Computed values

ordered IrGa₀.₈Al₀.₂ (space group P4/mmm, No. 123) by r²SCAN => real part of the dielectric constant at a wavelength of 633 nm 1.4, imaginary part of the dielectric constant at a wavelength of 633 nm 17